Crystal; Symmetry; System; Method; Remark; Result
YAgF4; Cm; -; HSE06; -; calculated electronic band gap 4.76 eV
RuSi2; P4/mmm; -; r2SCAN; -; "lattice parameter a 2.863 Å; cell length c 5.233 Å; crystallographic density Dx 6.087 g/cm3; average nearest-neighbor distance ⟨dNN⟩ 2.377 Å"
Co2C; Pnnm; -; HSE06; without LO-TO splitting; top zone-centre optical mode 666 1/cm
Li2SrAsH; Cmcm, No. 63; -; SG4; -; "hole effective mass (harmonic mean over directions) 0.356 m0; isotropic shear modulus μ (Hill approximation) 30.81 GPa; polycrystalline Young's modulus (Hill) 73.37 GPa; Poisson's ratio (Hill) 0.191; polycrystalline P-wave velocity 4.785 km/s"
SrFeN3; Cmcm; -; HSE06; -; calculated Eg^dir 1.64 eV
Ti4CP2; Pbam; -; r2SCAN; -; "C44 85.0 GPa; C55 116 GPa; C66 105 GPa"
C26H18Cl6N2O2; P-1, No. 2; -; r2SCAN+rVV10 shifted to the HSE06 gap; -; "calculated offset of the absorption onset above the band gap 0.03 eV; direct-transition absorption onset at α = 10 × 10⁴ cm⁻¹ 2.77 eV; α at 589 nm (direct transitions only) 0.00 per μm; ideal PCE at 0.5 μm absorber thickness (direct transitions only) 6.2 %"
ordered MgSe0.25Te0.75; R3m, No. 160; (0001) biaxial strain, ε = -0.8%; GW (G₀W₀@r2SCAN); -; calculated minimum direct band gap 3.479 eV
YAuZn2; Cmcm, No. 63; -; r2SCAN; -; "real part of the dielectric constant at a wavelength of 633 nm -4.6; ε2 at 633 nm 15"
SrInN; P4/nmm, No. 129; -; PET-OMAD-S (machine-learned potential); -; V/N 20.3 Å³ per atom
LiLaCu2P2; P-3m1, No. 164; -; PET-MAD-S 1.6 (machine-learned potential); -; V/N 16.2 Å³ per atom
Zn4InPTe4; R3m; -; HSE06+D3; -; "calculated Eg^dir 1.46 eV; crystallographic density Dx 5.65 g/cm3; energy relative to competing phases 10 meV/atom"
ScTiCo6; Fm-3m; (110) surface; r2SCAN; -; work function 4.21 eV
Ti7Mn8AlH2; P4/mmm, No. 123; -; r2SCAN; -; "crystallographic density Dx 5.73 g/cm3; crystal binding energy relative to isolated atoms 3.91 eV/atom; Fermi-level density of states 0.80 per eV per atom"
La2PtSe; R-3m, No. 166; -; r2SCAN+rVV10; -; "unscreened intraband plasma energy 2.45 eV; minimum Drude plasma frequency over polarization directions 1.62 eV; first (lowest) plasmon energy 11.11 eV; solar energy absorption of an opaque layer 60 %; visible light transmittance of a 10 nm film 73 %; hyperbolic spectral bandwidth Δ(ħω) 0.00 eV"
CaAu2O4; I41/a, No. 88; T/K = 300; r2SCAN; -; "cutoff frequency for 50% of the phonon heat transport in 100 nm grains 71 1/cm; cutoff frequency for 90% of the phonon heat transport in 100 nm grains 180 1/cm"